[r²SCAN shifted to the HSE06 gap] Pm2TbHoN4 in P2/m: RI at 589 nm (close to the ab-plane normal) = 2.78, n (λ = 589 nm, E at 7° to a) = 2.79, refractive index along the b axis at 589 nm = 2.79